We ran HSE on PbCo₄Mn₃ (#139) (remark: doubtful) and found that its unit cell volume (Z = 2) is 238.9 Å³ and its volume per atom is 14.93 Å³.
We ran PET-OMat-S (machine-learned potential) on Gd3AlC (Pm-3m) and found that its unit cell volume (Z = 1) is 120.2 Å³.